With r²SCAN, we obtain for Cs$_4$I$_2$O$_9$ in P6$_3$/mmc, #194 an average Cs Bader charge of 0.90 e, an average I Bader charge of 3.49 e and an average O Bader charge of -1.18 e.
With r²SCAN+rVV10, we obtain for BaCdPoO in P6$_3$mc, #186 an average Ba Bader charge of 1.49 e, an average Cd Bader charge of 0.62 e, an average Po Bader charge of -0.76 e and an average O Bader charge of -1.35 e.
Calculations on Rb3LaY2Te6 in C2/m with r²SCAN+rVV10 yield an average Rb Bader charge of 0.78 e, an average La Bader charge of 1.76 e, an average Y Bader charge of 1.89 e and an average Te Bader charge of -1.31 e.
With r²SCAN, we obtain for Ni$_3$RhAl$_4$ in P4/mmm, #123 an average Ni Bader charge of -1.82 e, an average Rh Bader charge of -2.21 e and an average Al Bader charge of 1.92 e.
Calculations on ilmenite-type cobalt titanate with r²SCAN+U yield an average Co Bader charge of 1.44 e, an average Ti Bader charge of 2.35 e and an average O Bader charge of -1.26 e.
Calculations on Mg2AgIn in P4/mmm with r²SCAN yield an average Mg Bader charge of 1.51 e, an average Ag Bader charge of -1.48 e and an average In Bader charge of -1.54 e.
With r²SCAN, we obtain for ScPd$_4$Zn$_3$ in R$\bar{3}$m, #166 an average Sc Bader charge of 1.64 e, an average Pd Bader charge of -0.69 e and an average Zn Bader charge of 0.37 e.
With r²SCAN+U, we obtain for SrCr(PO4)2 in C2/m an average Sr Bader charge of 1.73 e, an average Cr Bader charge of 2.18 e, an average P Bader charge of 3.88 e and an average O Bader charge of -1.46 e.
Calculations on BiMgZnO$_4$ in Imma, #74 with r²SCAN yield an average Bi Bader charge of 2.14 e, an average Mg Bader charge of 1.75 e, an average Zn Bader charge of 1.32 e and an average O Bader charge of -1.30 e.
With r²SCAN+rVV10, we obtain for NbI$_2$Br$_2$Cl in P$\bar{1}$, #2 an average Nb Bader charge of 2.03 e, an average I Bader charge of -0.32 e, an average Br Bader charge of -0.42 e and an average Cl Bader charge of -0.53 e.
With r²SCAN, we obtain for CuS2 in Pa-3 an average Cu Bader charge of 0.68 e and an average S Bader charge of -0.34 e.
Calculations on V4GeC2 in R-3m with r²SCAN yield an average V Bader charge of 1.08 e, an average Ge Bader charge of -0.72 e and an average C Bader charge of -1.79 e.
Calculations on Cs$_3$Rb$_2$TlBr$_6$ in C2/m, #12 with r²SCAN+rVV10 yield an average Cs Bader charge of 0.83 e, an average Rb Bader charge of 0.84 e, an average Tl Bader charge of 0.68 e and an average Br Bader charge of -0.81 e.
With r²SCAN+rVV10, we obtain for Cs$_3$Bi$_2$PuTe$_6$ in C2/m, #12 an average Cs Bader charge of 0.75 e, an average Bi Bader charge of 0.90 e, an average Pu Bader charge of 1.63 e and an average Te Bader charge of -0.95 e.
With r²SCAN, we obtain for YScNi$_2$Al in Imm2, #44 an average Y Bader charge of 1.52 e, an average Sc Bader charge of 1.49 e, an average Ni Bader charge of -1.73 e and an average Al Bader charge of 0.45 e.
Calculations on Mg$_2$CrTiN$_4$ in P2/m, #10 with r²SCAN yield an average Mg Bader charge of 1.72 e, an average Cr Bader charge of 1.72 e, an average Ti Bader charge of 2.06 e and an average N Bader charge of -1.81 e.
Calculations on SrBiCuS$_3$ in P2$_1$/m, #11 with r²SCAN yield an average Sr Bader charge of 1.54 e, an average Bi Bader charge of 1.41 e, an average Cu Bader charge of 0.41 e and an average S Bader charge of -1.12 e.
Calculations on SrRhIrP2 in P3221 with r²SCAN yield an average Sr Bader charge of 1.43 e, an average Rh Bader charge of -0.26 e, an average Ir Bader charge of -0.58 e and an average P Bader charge of -0.29 e.
Calculations on Sr6PdZn in P-31c with r²SCAN yield an average Sr Bader charge of 0.87 e, an average Pd Bader charge of -2.65 e and an average Zn Bader charge of -2.59 e.
Calculations on Zr$_2$Ni$_4$InAl in P$\bar{3}$m1, #164 with r²SCAN yield an average Zr Bader charge of 1.61 e, an average Ni Bader charge of -1.17 e, an average In Bader charge of 0.06 e and an average Al Bader charge of 1.41 e.
With r²SCAN+U+rVV10, we obtain for Mn$_2$VO$_9$ in P2$_1$, #4 an average Mn Bader charge of 2.09 e, an average V Bader charge of 2.32 e and an average O Bader charge of -0.72 e.
With r²SCAN, we obtain for Nb3V2B6 in Cmmm an average Nb Bader charge of 1.22 e, an average V Bader charge of 1.05 e and an average B Bader charge of -0.96 e.
Calculations on C$_4$H$_4$N$_6$S$_2$ in C2/c, #15 with r²SCAN+rVV10 yield an average C Bader charge of 0.99 e, an average H Bader charge of 0.35 e, an average N Bader charge of -0.95 e and an average S Bader charge of 0.15 e.
Calculations on C$_{10}$H$_2$F$_4$ in P2$_1$/c, #14 with r²SCAN+rVV10 yield an average C Bader charge of 0.22 e and an average F Bader charge of -0.68 e.